According to r²SCAN, against HSE06's band edges, an Ag_i center in thortveitite-type In2Si2O7 has a depth of the defect's deepest level from the nearer band edge of 0.79 eV.

At the DFT (r2SCAN) level, the magnesium zinc phosphide MgZn2P2 in P-3m1 shows a volume per atom of 17.3 Å³ per atom.

At the hybrid DFT (HSE06) level, PdTeO3 in P21/m shows a calculated electronic band gap of 2.05 eV.

At the DFT (r2SCAN) level, the titanium nickel germanide TiNi5Ge in P4/mmm shows a heat of formation of -0.33 eV atom⁻¹.

At the vdW-DF2 level, Sr2NiCu in P63/mmc shows a volume per atom of 31.7 Å³ per atom.

According to DFT (r2SCAN), Ir-193 Moessbauer spectrometry of Mg-Ir-Ag compound Mg5IrAg in P4/mmm has an isomer shift at Ir nuclei with respect to a metallic Ir absorber of 1.07 mm/s.

At the DFT (r2SCAN) level, hcp Ru in P63/mmc shows a position of the reflectivity dip of 410 nm and a reflectance at the local minimum of the reflection spectrum of 69 %.

At the r²SCAN with hybrid band edges level, the a-Hf0.9La0.1O1.95/gallium nitride heterojunction (remark: a learned potential made the glass; this method failed a lab check: barrier for electrons) shows a conduction band offset Ec(Hf0.9La0.1O1.95) − Ec(GaN) of 1.758 eV.

According to DFT (r2SCAN), HfZrON2 in I4mm has a √⟨u²⟩ per Cartesian component for Hf at 298 K of 0.065 angstrom, a √⟨u²⟩ per Cartesian component for Zr at 298 K of 0.066 angstrom, a √⟨u²⟩ per Cartesian component for O at 298 K of 0.123 angstrom and a √⟨u²⟩ per Cartesian component for N at 298 K of 0.079 angstrom.

At the DD-RSH-CAM with spin-orbit coupling level, YAsO4 in Cmcm shows a calculated DD-RSH-CAM direct–fundamental gap difference Eg,dir − Eg of 0.00 eV.

At the r²SCAN+U level, the iron chromium oxide Fe2CrO5 in Cmcm shows an EFG Vzz (Fe) of -5.54 ×10²¹ V/m², an EFG asymmetry parameter η at the Fe site of 0.66, an EFG Vzz (Cr) of -9.73 ×10²¹ V/m², an EFG asymmetry parameter η at the Cr site of 0.75, a modulus of the chromium nuclear quadrupole coupling e²Qq/h of 35.3 MHz and a max. NQR freq. (Cr) of 19.2 MHz.

According to DFT (r2SCAN), the Ba-Sr-In compound BaSrIn4 in Imm2 has a worst-axis ρ0λ of 71.0 ×10⁻¹⁶ Ω m².